First-principles data

r²SCAN predicts that ZrTa2Nb (P4/mmm) has a Fermi-level DOS including spin-orbit effects of 1.37 per eV per atom and a spin-orbit-corrected cohesive energy E_coh of 6.65 eV/atom.
r²SCAN predicts that LaPdSn3 (I4mm) has a Fermi-level DOS including spin-orbit effects of 0.25 per eV per atom.
r²SCAN gives Sc3WMn8 (P1) a Fermi-level DOS including spin-orbit effects of 0.77 per eV per atom and a spin-orbit-corrected cohesive energy E_coh of 3.81 eV/atom.
r²SCAN gives La4RuAu (C2/c) a Fermi-level DOS including spin-orbit effects of 0.96 per eV per atom.
r²SCAN gives PtCuAu (I4mm) a Fermi-level DOS including spin-orbit effects of 0.42 per eV per atom.
r²SCAN predicts that NbNi2Ir (Pmmn) has a Fermi-level DOS including spin-orbit effects of 0.41 per eV per atom and a spin-orbit-corrected cohesive energy E_coh of 5.88 eV/atom.
r²SCAN gives Y2PdAu3Ge4 (P-4m2) a Fermi-level DOS including spin-orbit effects of 0.34 per eV per atom.
r²SCAN gives ordered W0.1875Mo0.8125 (Amm2) a Fermi-level DOS including spin-orbit effects of 0.50 per eV per atom.
r²SCAN predicts that VCu3Au4 (Pmma) has a Fermi-level DOS including spin-orbit effects of 0.34 per eV per atom.
r²SCAN predicts that Pd8PtSb2 (C2/m) has a Fermi-level DOS including spin-orbit effects of 0.58 per eV per atom.
r²SCAN predicts that MgHfPt2Sb2 (I-42d) has a Fermi-level DOS including spin-orbit effects of 0.002 per eV per atom.
r²SCAN predicts that HfZr6Bi2 (P-62m) has a Fermi-level DOS including spin-orbit effects of 0.62 per eV per atom.
r²SCAN gives ScHfNiSi2 (C2/m) a Fermi-level DOS including spin-orbit effects of 0.40 per eV per atom and a spin-orbit-corrected cohesive energy E_coh of 5.68 eV/atom.
r²SCAN predicts that YNiPtGa (P63mc) has a Fermi-level DOS including spin-orbit effects of 0.57 per eV per atom.
r²SCAN predicts that YNiRhSn (F-43m) has a Fermi-level DOS including spin-orbit effects of 0.52 per eV per atom.
r²SCAN predicts that Ca2IrZn7 (P-4m2) has a Fermi-level DOS including spin-orbit effects of 0.37 per eV per atom and a spin-orbit-corrected cohesive energy E_coh of 2.36 eV/atom.